Calculated properties

| Crystal | Symmetry | Theory | Intrinsic (phonon-limited) resistivity along the easy transport direction at room temperature [μΩ·cm] | Mean spin polarisation of the phonon-limited current [%] | Magnitude of the mean spin polarization P of the phonon-limited conductivity [%] | Phonon-limited current spin polarization P, maximized over direction [%] |
|---|---|---|---|---|---|---|
| Co-Ni-Ga compound Co7Ni8Ga | I4/mmm | DFT (PBEsol) | 3.51 | 92 | 92 | 92 |